Computed values

optB88-vdW gives tetragonal BaTiO$_3$ in P4mm a unit cell volume (5 atoms) of 65.30 Å³.
optB88-vdW gives cubic Ti$_6$Ga$_2$O (titanium gallium oxide) in Fm$\bar{3}$m a unit cell volume of 536.4 Å³, a number of formula units Z of 4 and a volume per atom of 14.90 Å³.
HSEsol+SOC gives triclinic intermetallic W$_8$NbMo in P$\bar{1}$ a cell volume (10 atoms) of 157.1 Å³ and a volume per atom of 15.71 Å³.
r²SCAN predicts that tetragonal intermetallic La$_2$Ru$_4$ZnSn$_3$ in P$\bar{4}$m2 has a unit cell volume (10 atoms) of 213.0 Å³ and a volume per atom of 21.30 Å³.